WO2F2 [Cmcm, #63], free carriers (electrons)
functional: HSE06+SOC
Seebeck coefficient at 600 K (doping 1e+18 per cm³): -644 μV/K
Seebeck coefficient at 600 K (doping 1e+19 per cm³): -446 μV/K
Seebeck coefficient at 600 K (doping 1e+20 per cm³): -248 μV/K
Seebeck coefficient at 600 K (doping 1e+21 per cm³): -74 μV/K

B32 LiGa, free carriers (electrons)
functional: HSE06+SOC
Seebeck coefficient at 600 K (doping 1e+18 per cm³): 1 μV/K
Seebeck coefficient at 600 K (doping 1e+19 per cm³): 0 μV/K
Seebeck coefficient at 600 K (doping 1e+20 per cm³): -10 μV/K
Seebeck coefficient at 600 K (doping 1e+21 per cm³): -70 μV/K

cubic perovskite CsYbF3 [Pm-3m, #221], free carriers (electrons)
functional: HSE06+SOC
Seebeck coefficient at 600 K (doping 1e+18 per cm³): -476 μV/K
Seebeck coefficient at 600 K (doping 1e+19 per cm³): -281 μV/K
Seebeck coefficient at 600 K (doping 1e+20 per cm³): -111 μV/K

BaZrV2O8 [P-3m1], electrons
functional: r2SCAN+SOC
Seebeck coefficient at 600 K (doping 1e+18 per cm³): -690 μV/K
Seebeck coefficient at 600 K (doping 1e+19 per cm³): -493 μV/K
Seebeck coefficient at 600 K (doping 1e+20 per cm³): -298 μV/K
Seebeck coefficient at 600 K (doping 1e+21 per cm³): -126 μV/K